According to AM05, Rb₃TeF [Pm-3m] has a unit cell volume (Z = 1) of 170.7 Å³ and a volume per atom of 34.15 Å³.
According to DFT (PBEsol), AuPbSn [F-43m] has a unit cell volume (Z = 4) of 314.2 Å³ and a volume per atom of 26.18 Å³.